DFT results

Calculations on Mg2HgZnSe4 (I-42m) with r2SCAN+rVV10 yield a S_vib at 50 K of 52.8 J/(mol K), a S_vib at 100 K of 121.6 J/(mol K), a S_vib at 200 K of 228.0 J/(mol K), a S_vib at 298 K of 300.8 J/(mol K), a S_vib at 600 K of 435.2 J/(mol K) and a S_vib at 1000 K of 536.0 J/(mol K). Calculations on pabstite (BaSnSi3O9) with DFT-r2SCAN yield a S_vib at 50 K of 20 J/(mol K), a S_vib at 100 K of 64 J/(mol K), a S_vib at 200 K of 158 J/(mol K), a S_vib at 298 K of 239 J/(mol K), a S_vib at 600 K of 427 J/(mol K) and a S_vib at 1000 K of 591 J/(mol K). Calculations on Ce3(BO3)2Cl3 (P63/m) with r2SCAN+U yield a S_vib at 50 K of 34 J/(mol K), a S_vib at 100 K of 108 J/(mol K), a S_vib at 200 K of 239 J/(mol K), a S_vib at 298 K of 336 J/(mol K), a S_vib at 600 K of 538 J/(mol K) and a S_vib at 1000 K of 704 J/(mol K). With DFT-r2SCAN, we obtain for Cu2InGaS4 (I-4) a S_vib at 50 K of 30.4 J/(mol K), a S_vib at 100 K of 86.4 J/(mol K), a S_vib at 200 K of 181.6 J/(mol K), a S_vib at 298 K of 250.4 J/(mol K), a S_vib at 600 K of 382.4 J/(mol K) and a S_vib at 1000 K of 483.2 J/(mol K). With DFT-r2SCAN, we obtain for MoAl3 (C2/m) a S_vib at 50 K of 2.4 J/(mol K), a S_vib at 100 K of 16.4 J/(mol K), a S_vib at 200 K of 54.4 J/(mol K), a S_vib at 298 K of 86.4 J/(mol K), a S_vib at 600 K of 150.8 J/(mol K) and a S_vib at 1000 K of 200.4 J/(mol K). With DFT-r2SCAN, we obtain for Nd2SiO4Se (Pbcm) a S_vib at 50 K of 16.8 J/(mol K), a S_vib at 100 K of 54.4 J/(mol K), a S_vib at 200 K of 124.8 J/(mol K), a S_vib at 298 K of 180.0 J/(mol K), a S_vib at 600 K of 297.6 J/(mol K) and a S_vib at 1000 K of 394.4 J/(mol K). Calculations on AgBi2RhO6 (R3) with DFT-r2SCAN yield a S_vib at 50 K of 33 J/(mol K), a S_vib at 100 K of 88 J/(mol K), a S_vib at 200 K of 185 J/(mol K), a S_vib at 298 K of 262 J/(mol K), a S_vib at 600 K of 420 J/(mol K) and a S_vib at 1000 K of 543 J/(mol K). With r2SCAN+rVV10, we obtain for C14H14CoN2O8 (P-1) a S_vib at 50 K of 35 J/(mol K), a S_vib at 100 K of 113 J/(mol K), a S_vib at 200 K of 261 J/(mol K), a S_vib at 298 K of 394 J/(mol K), a S_vib at 600 K of 753 J/(mol K) and a S_vib at 1000 K of 1112 J/(mol K). Calculations on KLi2(OH)3 (P21/m) with r2SCAN+rVV10 yield a S_vib at 50 K of 9.0 J/(mol K), a S_vib at 100 K of 35.1 J/(mol K), a S_vib at 200 K of 90.0 J/(mol K), a S_vib at 298 K of 138.6 J/(mol K), a S_vib at 600 K of 250.2 J/(mol K) and a S_vib at 1000 K of 345.6 J/(mol K). With DFT-r2SCAN, we obtain for CsCl-type CoSi a S_vib at 50 K of 1.2 J/(mol K), a S_vib at 100 K of 8.4 J/(mol K), a S_vib at 200 K of 28.2 J/(mol K), a S_vib at 298 K of 44.2 J/(mol K), a S_vib at 600 K of 76.6 J/(mol K) and a S_vib at 1000 K of 101.6 J/(mol K). Experiment gives CoSi (P213) a standard entropy of 10.3 cal/(mol K) (single crystal, 298 K). With DFT-r2SCAN, we obtain for scheelite-type NaIO4 a S_vib at 50 K of 14.4 J/(mol K), a S_vib at 100 K of 46.2 J/(mol K), a S_vib at 200 K of 102.6 J/(mol K), a S_vib at 298 K of 145.2 J/(mol K), a S_vib at 600 K of 235.2 J/(mol K) and a S_vib at 1000 K of 307.8 J/(mol K). When NaIO4 (I41/a) is measured, the standard entropy is 163 J/(mol K) (298.15 K). Calculations on spinel Sn3N4 (Fd-3m) with DFT-r2SCAN yield a S_vib at 50 K of 7.0 J/(mol K), a S_vib at 100 K of 29.4 J/(mol K), a S_vib at 200 K of 79.8 J/(mol K), a S_vib at 298 K of 125.3 J/(mol K), a S_vib at 600 K of 227.5 J/(mol K) and a S_vib at 1000 K of 312.2 J/(mol K). With DFT-r2SCAN, we obtain for CdGe2O5 (P-1) a S_vib at 50 K of 10.4 J/(mol K), a S_vib at 100 K of 38.4 J/(mol K), a S_vib at 200 K of 98.4 J/(mol K), a S_vib at 298 K of 151.2 J/(mol K), a S_vib at 600 K of 267.2 J/(mol K) and a S_vib at 1000 K of 364.0 J/(mol K). With DFT-r2SCAN, we obtain for ScGa (Cmcm) a S_vib at 50 K of 4.8 J/(mol K), a S_vib at 100 K of 19.8 J/(mol K), a S_vib at 200 K of 46.6 J/(mol K), a S_vib at 298 K of 64.8 J/(mol K), a S_vib at 600 K of 98.6 J/(mol K) and a S_vib at 1000 K of 123.8 J/(mol K). With DFT-r2SCAN, we obtain for Li8Bi2PdO10 (C2/m) a S_vib at 50 K of 21 J/(mol K), a S_vib at 100 K of 86 J/(mol K), a S_vib at 200 K of 250 J/(mol K), a S_vib at 298 K of 397 J/(mol K), a S_vib at 600 K of 718 J/(mol K) and a S_vib at 1000 K of 974 J/(mol K). With r2SCAN+U, we obtain for ferrobustamite (Ca5FeSi6O18) a S_vib at 50 K of 24 J/(mol K), a S_vib at 100 K of 111 J/(mol K), a S_vib at 200 K of 315 J/(mol K), a S_vib at 298 K of 498 J/(mol K), a S_vib at 600 K of 909 J/(mol K) and a S_vib at 1000 K of 1263 J/(mol K). Calculations on Ti4GaC2 (Cmcm) with DFT-r2SCAN yield a S_vib at 50 K of 4.2 J/(mol K), a S_vib at 100 K of 25.9 J/(mol K), a S_vib at 200 K of 82.6 J/(mol K), a S_vib at 298 K of 133.0 J/(mol K), a S_vib at 600 K of 240.1 J/(mol K) and a S_vib at 1000 K of 325.5 J/(mol K). Calculations on BaC2S2O6F6 (C2/c) with r2SCAN+rVV10 yield a S_vib at 50 K of 61 J/(mol K), a S_vib at 100 K of 141 J/(mol K), a S_vib at 200 K of 267 J/(mol K), a S_vib at 298 K of 366 J/(mol K), a S_vib at 600 K of 586 J/(mol K) and a S_vib at 1000 K of 780 J/(mol K). With DFT-r2SCAN, we obtain for Na3Ca2BiO6 (Fddd) a S_vib at 50 K of 13 J/(mol K), a S_vib at 100 K of 59 J/(mol K), a S_vib at 200 K of 169 J/(mol K), a S_vib at 298 K of 262 J/(mol K), a S_vib at 600 K of 451 J/(mol K) and a S_vib at 1000 K of 600 J/(mol K). With r2SCAN+rVV10, we obtain for C2H10CdCl4N2 (P21/c) a S_vib at 50 K of 42 J/(mol K), a S_vib at 100 K of 114 J/(mol K), a S_vib at 200 K of 228 J/(mol K), a S_vib at 298 K of 308 J/(mol K), a S_vib at 600 K of 486 J/(mol K) and a S_vib at 1000 K of 656 J/(mol K). With DFT-r2SCAN, we obtain for SnB5O7F3 (Cmc21) a S_vib at 50 K of 27 J/(mol K), a S_vib at 100 K of 74 J/(mol K), a S_vib at 200 K of 162 J/(mol K), a S_vib at 298 K of 238 J/(mol K), a S_vib at 600 K of 430 J/(mol K) and a S_vib at 1000 K of 608 J/(mol K). Calculations on Mg2PN3 (Cmc21) with DFT-r2SCAN yield a S_vib at 50 K of 1.8 J/(mol K), a S_vib at 100 K of 10.8 J/(mol K), a S_vib at 200 K of 40.8 J/(mol K), a S_vib at 298 K of 73.2 J/(mol K), a S_vib at 600 K of 153.0 J/(mol K) and a S_vib at 1000 K of 222.6 J/(mol K). With r2SCAN+U, we obtain for NaCoRuCl6 (C2) a S_vib at 50 K of 34.2 J/(mol K), a S_vib at 100 K of 101.7 J/(mol K), a S_vib at 200 K of 216.9 J/(mol K), a S_vib at 298 K of 297.9 J/(mol K), a S_vib at 600 K of 448.2 J/(mol K) and a S_vib at 1000 K of 561.6 J/(mol K). With r2SCAN+rVV10, we obtain for SrInAs (Pnma) a S_vib at 50 K of 20.4 J/(mol K), a S_vib at 100 K of 54.0 J/(mol K), a S_vib at 200 K of 99.3 J/(mol K), a S_vib at 298 K of 128.1 J/(mol K), a S_vib at 600 K of 179.4 J/(mol K) and a S_vib at 1000 K of 217.5 J/(mol K). Calculations on CuNi2(PO4)2 (P21/c) with r2SCAN+U yield a S_vib at 50 K of 10 J/(mol K), a S_vib at 100 K of 46 J/(mol K), a S_vib at 200 K of 131 J/(mol K), a S_vib at 298 K of 208 J/(mol K), a S_vib at 600 K of 385 J/(mol K) and a S_vib at 1000 K of 536 J/(mol K). Calculations on CaAg2MgF6 (P21/c) with DFT-r2SCAN yield a S_vib at 50 K of 38 J/(mol K), a S_vib at 100 K of 103 J/(mol K), a S_vib at 200 K of 216 J/(mol K), a S_vib at 298 K of 300 J/(mol K), a S_vib at 600 K of 463 J/(mol K) and a S_vib at 1000 K of 587 J/(mol K). With DFT-r2SCAN, we obtain for Na3Ag3W2O6F6 (R-3) a S_vib at 50 K of 92 J/(mol K), a S_vib at 100 K of 218 J/(mol K), a S_vib at 200 K of 428 J/(mol K), a S_vib at 298 K of 584 J/(mol K), a S_vib at 600 K of 898 J/(mol K) and a S_vib at 1000 K of 1144 J/(mol K). Calculations on C2H6N4O4PRb (Fdd2) with r2SCAN+rVV10 yield a S_vib at 50 K of 27 J/(mol K), a S_vib at 100 K of 77 J/(mol K), a S_vib at 200 K of 164 J/(mol K), a S_vib at 298 K of 238 J/(mol K), a S_vib at 600 K of 418 J/(mol K) and a S_vib at 1000 K of 590 J/(mol K). With r2SCAN+U, we obtain for Ba2FeUO6 (Fm-3m) a S_vib at 50 K of 23 J/(mol K), a S_vib at 100 K of 79 J/(mol K), a S_vib at 200 K of 182 J/(mol K), a S_vib at 298 K of 261 J/(mol K), a S_vib at 600 K of 420 J/(mol K) and a S_vib at 1000 K of 544 J/(mol K). With r2SCAN+rVV10, we obtain for ZnCl2 (I-42d) a S_vib at 50 K of 17.4 J/(mol K), a S_vib at 100 K of 42.6 J/(mol K), a S_vib at 200 K of 81.3 J/(mol K), a S_vib at 298 K of 108.0 J/(mol K), a S_vib at 600 K of 158.4 J/(mol K) and a S_vib at 1000 K of 195.9 J/(mol K). Measurements on it find a standard entropy of 111.5 J/(mol K) (α, 298 K). Calculations on MgV2O6 (C2/m) with DFT-r2SCAN yield a S_vib at 50 K of 9.0 J/(mol K), a S_vib at 100 K of 37.8 J/(mol K), a S_vib at 200 K of 104.4 J/(mol K), a S_vib at 298 K of 162.0 J/(mol K), a S_vib at 600 K of 290.7 J/(mol K) and a S_vib at 1000 K of 397.8 J/(mol K). When it is measured, the standard entropy is 161 J/(mol K) (298 K). With DFT-r2SCAN, we obtain for RbNa5Be8O11 (P-1) a S_vib at 50 K of 30 J/(mol K), a S_vib at 100 K of 108 J/(mol K), a S_vib at 200 K of 270 J/(mol K), a S_vib at 298 K of 415 J/(mol K), a S_vib at 600 K of 755 J/(mol K) and a S_vib at 1000 K of 1048 J/(mol K).